Fe₂Mn₂NiPd (Amm2) / PBEsol (remark: doubtful) / cell volume V 137.3 Å³ / number of formula units Z 2